Computed values

[HSE06 hybrid DFT] alpha-aluminum(III) oxide (No. 167), oxygen divacancy (VO–VO): binding energy (positive if they attract) (v_O(+2) + v_O(+2) → v_O–v_O(+4)) = -0.67 eV, binding energy (positive if they attract) (v_O(+1) + v_O(+1) → v_O–v_O(+2)) = 0.32 eV, binding energy (positive if they attract) (v_O(0) + v_O(+1) → v_O–v_O(+1)) = 0.63 eV, binding energy (positive if they attract) (v_O(0) + v_O(0) → v_O–v_O(0)) = 0.37 eV, binding energy (positive if they attract) (v_O(-1) + v_O(0) → v_O–v_O(-1)) = 1.17 eV, binding energy (positive if they attract) (v_O(-2) + v_O(0) → v_O–v_O(-2)) = 1.53 eV
[HSE06 hybrid DFT] aluminium nitride (AlN), lithium–gallium complex (LiAl–GaAl): binding energy (positive if they attract) (Fermi level at the valence band's top) = 0.00 eV, binding energy (positive if they attract) (Fermi level at mid-gap) = -0.01 eV, binding energy (positive if they attract) (Fermi level at the conduction band's bottom) = -0.01 eV, binding energy (positive if they attract) (between neutral defects) = 0.02 eV
[r2SCAN meta-GGA] zinc-blende InP (F-43m), N on P's site next to N on P's site: binding energy (positive if they attract) (N_P(0) + N_P(0) → N_P–N_P(0)) = -0.12 eV
[HSE06 hybrid DFT] gallium mononitride (GaN), gallium–iron complex (Gaᵢ–Fe_Ga) (remark: Fe_Ga–Ga_i(+1) has rearranged away from the named sites): binding energy (positive if they attract) (Fermi level at the conduction band's bottom) = 2.96 eV, binding energy (positive if they attract) (between neutral defects) = 3.41 eV
[PBE0] hexagonal lanthanum sesquioxide (No. 164), vacancy–hafnium complex (VLa–HfLa) (remark: Hf_La–v_La(-4) may not be converged): binding energy (positive if they attract) (Hf_La(-1) + v_La(-3) → Hf_La–v_La(-4)) = 0.19 eV
[r2SCAN meta-GGA] zincblende carborundum, vacancy–boron complex (VSi–BC) (remark: B_C–v_Si(0) can rearrange into a lower defect; v_Si can rearrange into a lower defect): binding energy (positive if they attract) (B_C(0) + v_Si(0) → B_C–v_Si(0)) = 1.71 eV
[PBE0] ferroelectric orthorhombic hafnium(IV) oxide, zirconium–titanium complex (ZrHf–TiHf): binding energy (positive if they attract) (Ti_Hf(+1) + Zr_Hf(0) → Ti_Hf–Zr_Hf(+1)) = 0.03 eV, binding energy (positive if they attract) (Ti_Hf(0) + Zr_Hf(0) → Ti_Hf–Zr_Hf(0)) = 0.01 eV, binding energy (positive if they attract) (Ti_Hf(-1) + Zr_Hf(0) → Ti_Hf–Zr_Hf(-1)) = 0.02 eV, binding energy (positive if they attract) (Ti_Hf(-2) + Zr_Hf(0) → Ti_Hf–Zr_Hf(-2)) = 0.05 eV
[HSE06 hybrid DFT] zinc-blende SiGe (F-43m), P on Si's site next to interstitial F, an ordered alloy (remark: P_Si(+1) can rearrange into a lower defect; F_i can rearrange into a lower defect): binding energy (positive if they attract) (P_Si(+1) + F_i(-1) → P_Si–F_i(0)) = 0.33 eV
[PBE0] cubic boron nitride, vacancy–beryllium complex (VN–BeB) (remark: v_N can rearrange into a lower defect): binding energy (positive if they attract) (Be_B(-1) + v_N(+3) → Be_B–v_N(+2)) = 2.52 eV, binding energy (positive if they attract) (Be_B(-1) + v_N(+2) → Be_B–v_N(+1)) = 1.98 eV, binding energy (positive if they attract) (Be_B(-1) + v_N(+1) → Be_B–v_N(0)) = 1.44 eV, binding energy (positive if they attract) (Be_B(-1) + v_N(0) → Be_B–v_N(-1)) = 0.90 eV
[HSE06 hybrid DFT] gallium monoarsenide (GaAs), tellurium–gallium complex (TeAs–GaAs): binding energy (positive if they attract) (Ga_As(0) + Te_As(+1) → Ga_As–Te_As(+1)) = 0.18 eV, binding energy (positive if they attract) (Ga_As(-1) + Te_As(+1) → Ga_As–Te_As(0)) = 0.38 eV, binding energy (positive if they attract) (Ga_As(-2) + Te_As(+1) → Ga_As–Te_As(-1)) = 0.58 eV
[r2SCAN meta-GGA] germanium (Ge), hydrogen–boron complex (Hᵢ–B_Ge): binding energy (positive if they attract) (B_Ge(-1) + H_i(+1) → B_Ge–H_i(0)) = 0.80 eV
[r2SCAN meta-GGA] wurtzite ZnO (P63mc), N on O's site next to a vacancy of Zn (remark: N_O–v_Zn can rearrange into a lower defect): binding energy (positive if they attract) (N_O(+1) + v_Zn(0) → N_O–v_Zn(+1)) = 2.24 eV, binding energy (positive if they attract) (N_O(0) + v_Zn(-2) → N_O–v_Zn(-2)) = 0.52 eV